When trigonal SbAsTe3 [No. 159] is calculated with r2SCAN+rVV10, the barrier to sliding is 0.63 meV/Å².

When rhombohedral Sb2TeSe2 [No. 160] is calculated with r2SCAN+rVV10, the barrier to sliding is 2.66 meV/Å² and the barrier to sliding, at the harder gap if there are two is 2.66 meV/Å².

We ran r2SCAN+D4 on SbTe5 [P2/m] and found that its barrier to sliding is 7.90 meV/Å² and its barrier to sliding, at the harder gap if there are two is 7.90 meV/Å².

When ScCl [R-3m] is calculated with rev-vdW-DF2, the barrier to sliding is 0.90 meV/Å² and the barrier to sliding, at the harder gap if there are two is 0.90 meV/Å².

We ran r2SCAN+rVV10 on triclinic AgVP2Te6 [No. 1] and found that its barrier to sliding is 1.96 meV/Å².

When hexagonal ordered B2Se1.5S1.5 [No. 190] is calculated with optB86b-vdW, the barrier to sliding is 1.46 meV/Å² and the barrier to sliding, at the harder gap if there are two is 1.46 meV/Å².

When orthorhombic titanium sulfide (Ti20S21) [No. 25] is calculated with r2SCAN+rVV10, the barrier to sliding is 12.07 meV/Å² and the barrier to sliding, at the harder gap if there are two is 12.07 meV/Å².

We ran r2SCAN+rVV10 on 1T'-tantalum ditelluride and found that its barrier to sliding is 3.79 meV/Å² and its barrier to sliding, at the harder gap if there are two is 3.79 meV/Å².